Ba4MnTa3O12 in Im-3m by r2SCAN+U => real part of the relative permittivity at 633 nm 3.6, ε2 at 633 nm 0.49
Mg4TiN4 in P-1, H_i defect, under the most favorable growth conditions for the defect by r2SCAN with HSE06 band edges => formation energy ΔEf with the Fermi level at the center of the bandgap 0.27 eV
Ag2CdGeTe2Se2 in C2, under biaxial strain of +1.5% in the (100) plane by DFT (PBEsol) => lowest q = 0 optical phonon frequency ν_opt (minus sign if imaginary) 27.61 cm^-1
L10 NiPt in P4/mmm by DFT (r2SCAN) => nickel 3d occupation number per atom 8.7, Ni 3d-band center vs. EF (occupied states) -2.05 eV, platinum 5d occupation number per atom 9.0, Pt 5d-band center vs. EF (occupied states) -3.71 eV
AgBiSb2Te4 in Fmmm by MACE-MPA-0 (machine-learned potential) => V/N 31 Å^3/atom
Sc4Hf3NbN8 in R-3m by DFT (r2SCAN) => mean Bader basin volume V_Bader of Sc 8.8 Å³, mean Bader basin volume V_Bader of Hf 10.7 Å³, mean Bader basin volume V_Bader of Nb 11.8 Å³, mean Bader basin volume V_Bader of N 12.8 Å³
Be2HgZnSeTe3 in Pmm2 by PBEsol+U (remark: doubtful: it includes the strain energy of another functional's geometry) => ΔE_mix vs. Pmm2 Hg3ZnSeTe3 and Pmm2 Be3ZnSeTe3 24.01 meV atom⁻¹
Ba2CrSbO6 in P6_3/mmc by DFT (r2SCAN) => bulk modulus K 140 GPa